Q: What does DFT-r2SCAN give for TaW2N5 (space group Cmcm, No. 63)?
A: The mass density is 10.64 g/cm^3, the decomposition energy ΔE_d (compound minus competing phases) is 366 meV/atom, the cohesive energy (E_coh) is 6.39 eV/atom and the total density of states (TDOS) at E_F is 0.09 per eV per atom.

Task: estimate the r2SCAN+rVV10 result for a random substitutional alloy of Cd0.625Sn0.375Se (space group P63mc, No. 186) (remark: The cell didn't keep the structure that is given, since its atoms moved up to 2.0 Å from their sites and it was strained by 6%, so its values are those of a distorted form).
Answer: formation energy -0.53 eV/atom

Q: What does DFT-r2SCAN give for a random alloy of Sc0.25Mg0.75Pd3 (space group Pm-3m)?
A: The mixing enthalpy is 1.6 meV/atom, the mixing enthalpy interaction parameter is 0.034 eV per shared site, the mass density is 9.44 g/cm^3 and the relative volume deviation from Vegard's law is 0.1 %.

Q: What does r2SCAN + SOC give for GaSeBr7 (space group Pc, No. 7)?
A: The spin-splitting energy ΔE (VB) is 40 meV, the spin-splitting parameter α of the valence band is 0.24 eV Å and the magnitude of the conduction-band spin splitting is 23 meV.

Task: estimate the DFT-HSE06 result for Al4SiC4 (space group P63mc).
Answer: net magnetization 0.00 μB per atom

Q: What does r2SCAN+rVV10 with HSE06 band edges give for N on P's site in AgP15 (space group P-1) (site 2i at 0.37 0.55 0.63, in the growth that favours it most)?
A: The defect formation energy E^f for a mid-gap Fermi level is 1.18 eV.

Task: estimate the r2SCAN+rVV10 result for KInH (space group R-3m, No. 166).
Answer: avg. Bader vol. (K) 23.4 Å³, avg. Bader vol. (In) 33.8 Å³ and avg. Bader vol. (H) 16.2 Å³

Task: estimate the r2SCAN+U result for a random substitutional alloy of Fe0.25Sc0.75F3 (space group R-3c, No. 167).
Answer: mean nearest-neighbour Fe–F distance 1.94 angstrom and mean nearest-neighbour Sc–F distance 2.01 angstrom